ordered Mg0.5Cd0.5S (space group Cm, no. 8) was studied in r2SCAN (remark: signs depend on the cell's orientation), where its piezoelectric constant e11 equals -0.32 C/m², its piezoelectric constant e12 equals 0.14 C/m², its piezoelectric constant e13 equals 0.18 C/m², its piezoelectric constant e15 equals -0.12 C/m², its piezoelectric constant e24 equals 0.26 C/m² and its piezoelectric constant e26 equals 0.13 C/m².
MgMn3CrO8 (space group Cm, no. 8) was studied in r²SCAN+U and HSE06 (remark: signs depend on the cell's orientation), where its piezoelectric constant e11 equals 0.01 C/m², its piezoelectric constant e12 equals -0.18 C/m², its piezoelectric constant e13 equals -0.06 C/m², its piezoelectric constant e15 equals -0.15 C/m², its piezoelectric constant e24 equals -0.14 C/m² and its piezoelectric constant e26 equals -0.12 C/m².
CaAgInF6 (space group P4_2nm, no. 102) was studied in r2SCAN (remark: signs depend on the cell's orientation), where its piezoelectric constant e15 equals -0.01 C/m², its piezoelectric constant e31 equals -0.03 C/m² and its piezoelectric constant e33 equals 0.02 C/m².
La3NiAlS7 (space group P6_3, no. 173) was studied in r²SCAN and HSE06 (remark: signs depend on the cell's orientation), where its piezoelectric constant e14 equals -0.07 C/m², its piezoelectric constant e15 equals 0.06 C/m², its piezoelectric constant e31 equals 0.12 C/m² and its piezoelectric constant e33 equals -1.56 C/m².
Within r²SCAN+rVV10 and r²SCAN, CaGa2Te4 (space group I422) (remark: signs depend on the cell's orientation) is found to have a piezoelectric constant e14 of -0.03 C/m².
Within r2SCAN, Cu2B2SeS3 (space group C2, no. 5) (remark: signs depend on the cell's orientation) is found to have a piezoelectric constant e14 of 0.18 C/m², a piezoelectric constant e16 of -0.07 C/m², a piezoelectric constant e21 of -0.03 C/m², a piezoelectric constant e22 of -0.02 C/m², a piezoelectric constant e23 of -0.04 C/m² and a piezoelectric constant e25 of 0.06 C/m².
Fe(CO3)(O2) (space group P1, no. 1) was studied in r²SCAN+U+rVV10 and HSE06 (remark: signs depend on the cell's orientation), where its piezoelectric constant e31 equals -0.17 C/m², its piezoelectric constant e32 equals 0.08 C/m², its piezoelectric constant e33 equals -0.42 C/m², its piezoelectric constant e34 equals -0.22 C/m², its piezoelectric constant e35 equals -0.29 C/m² and its piezoelectric constant e36 equals -0.16 C/m².
Cu2GaAlTe4 (space group I-42m) was studied in r²SCAN+rVV10 and r²SCAN (remark: signs depend on the cell's orientation), where its piezoelectric constant e14 equals 0.07 C/m² and its piezoelectric constant e36 equals 0.08 C/m².
BaCaZnSb2 (space group Cmc2_1, no. 36) was studied in r²SCAN+rVV10 and r²SCAN (remark: signs depend on the cell's orientation), where its piezoelectric constant e15 equals 0.12 C/m², its piezoelectric constant e24 equals 0.25 C/m², its piezoelectric constant e31 equals 0.29 C/m², its piezoelectric constant e32 equals 0.52 C/m² and its piezoelectric constant e33 equals -0.77 C/m².
Sr3Ga3Ge2NbO14 (space group P321, no. 150) was studied in r2SCAN (remark: signs depend on the cell's orientation), where its piezoelectric constant e11 equals -0.36 C/m² and its piezoelectric constant e14 equals 0.01 C/m².